DFT results

Formula & Symmetry & Functional & Result \\
\hline
CdHgBe2S4 & P3m1 & PET-OMat-S (machine-learned potential) & volume of the conventional unit cell 159.9 Å³; number of atoms in the cell 8 \\
trigonal Mg2LaAs2 & P-3m1 & SevenNet-l3i5 (machine-learned potential) & volume of the conventional unit cell (Z = 1) 123.7 Å³ \\
NbCuSi & P4/nmm & r²SCAN & volume of the conventional unit cell (Z = 2) 83.58 Å³ \\
Cu (copper) & - & PET-OMat-S (machine-learned potential) & volume of the conventional unit cell 47.13 Å³; number of atoms in the cell 4; volume per atom 11.78 Å³ \\
rhombohedral Pd3Te8 & R-3 & PBEsol & volume of the conventional unit cell (hexagonal axes, Z = 3) 806.1 Å³ \\
tetragonal Mg2GdPd & I4/mmm & HSE06 & volume of the conventional unit cell (8 atoms) 167.3 Å³ \\
rhombohedral AlInGa2O6 & R3 & r²SCAN & volume of the conventional unit cell (hexagonal axes) 302.4 Å³; number of formula units Z 3; volume per atom 10.08 Å³ \\
cubic Y6Al2C & Fm-3m & MS-B86bl & volume of the conventional unit cell 926.7 Å³; number of atoms in the cell 36 \\
MgCd2S3 & P-3m1 & PET-OMAD-S (machine-learned potential) & volume of the conventional unit cell (6 atoms) 113.8 Å³ \\
tetragonal Nd2MnIr3Si4 & P-4m2 & PBE & volume of the conventional unit cell (Z = 1) 171.1 Å³ \\
cubic Nb6MoPt & Pm-3 & HSE06 & volume of the conventional unit cell (Z = 1) 138.2 Å³; volume per atom 17.27 Å³ \\
Sc3WO6 & R32 & r2SCAN+U & volume of the conventional unit cell (hexagonal axes) 1415 Å³; number of atoms in the cell 120 \\
monoclinic Mg2ZnTe3 & Cc & r2SCANh & volume of the conventional unit cell (24 atoms) 765.8 Å³; volume per atom 31.91 Å³ \\
cubic Pt6AuSb & Fm-3m & SCAN+rVV10 & volume of the conventional unit cell (32 atoms) 499.8 Å³ \\
triclinic C10H4Cl2N2S & P-1 & r2SCAN+D3(BJ) & volume of the conventional unit cell (Z = 2) 475.7 Å³ \\
Li2AgPSe4 & I-42m & HSE06 & volume of the conventional unit cell (16 atoms) 373.3 Å³ \\
tetragonal BaRu2BP & I4mm & SevenNet-l3i5 (machine-learned potential) & volume of the conventional unit cell (10 atoms) 191.4 Å³ \\
rhombohedral PbZrO3 (lead(II) zirconate) & R-3c & PBEsol & volume of the conventional unit cell (hexagonal axes) 419.1 Å³; number of atoms in the cell 30 \\
cubic CsCuSeS3 & P213 & r2SCAN+rVV10 & volume of the conventional unit cell 707.3 Å³; number of formula units Z 4; volume per atom 29.47 Å³ \\
orthorhombic TiTa4W3 & Pmmm & r²SCAN & volume of the conventional unit cell 135.7 Å³; number of formula units Z 1; volume per atom 16.96 Å³ \\
monoclinic Fe3Ge2O8 & P21/c & r2SCAN+U & volume of the conventional unit cell (Z = 4) 581.9 Å³; volume per atom 11.19 Å³ \\
rhombohedral CoNiSi4 & R-3m & GFN1-xTB (tight binding) & volume of the conventional unit cell (hexagonal axes) 511.8 Å³; number of atoms in the cell 36; volume per atom 14.22 Å³ \\
rhombohedral In2Ga3As4Sb & R3m & r2SCAN+SOC & volume of the conventional unit cell (hexagonal axes) 788.5 Å³; number of formula units Z 3 \\
monoclinic ScPd2Au2 & C2/m & r²SCAN & volume of the conventional unit cell (Z = 4) 334.8 Å³ \\